formula  symmetry  method  result
YbAg2  No. 227  PBEsol  unit-cell volume 487.7 Å³; number of formula units Z 8
Ta2Cr3Si  No. 194  r2SCAN  unit-cell volume 162.8 Å³; number of formula units Z 2; volume per atom 13.57 Å³
CuZrF6  No. 2  SevenNet-l3i5 (machine-learned potential)  unit-cell volume (Z = 1) 129.5 Å³
HgPbSnSe3  No. 156  r2SCAN  unit-cell volume 160.4 Å³; number of atoms in the cell 6
Ta8Mn  No. 139  r2SCAN  unit-cell volume 314.8 Å³; number of formula units Z 2
Hf4Pt4Zn3Cd  No. 2  MACE-MPA-0 (machine-learned potential)  unit-cell volume 211.6 Å³; number of atoms in the cell 12
MnPd2Cu  No. 225  r2SCAN  unit-cell volume (16 atoms) 224.7 Å³; volume per atom 14.04 Å³
ordered Ta0.5Nb0.5  No. 221  SevenNet-l3i5 (machine-learned potential)  unit-cell volume (2 atoms) 36.64 Å³
Tl2BaSnS4  Cc  r²SCAN+rVV10  unit-cell volume (32 atoms) 898.6 Å³
Zn2PbSeS3  Cm  PET-MAD-S 1.6+D3(BJ) (machine-learned potential)  unit-cell volume 330.4 Å³; number of formula units Z 2
Ti6HfAl  P-6m2  PBEsol  unit-cell volume 137.4 Å³; number of atoms in the cell 8
Ca2TiO4  No. 62  r2SCAN  unit-cell volume (Z = 4) 413.6 Å³
Cd2SSe  No. 186  PBEsol  unit-cell volume 211.8 Å³; number of formula units Z 2
CSi2N4  No. 11  LDA  unit-cell volume 124.3 Å³; number of atoms in the cell 14
zinc blende BP  -  WC  unit-cell volume 92.50 Å³; number of atoms in the cell 8
tetragonal ErPO4  -  SCAN  unit-cell volume (24 atoms) 275.8 Å³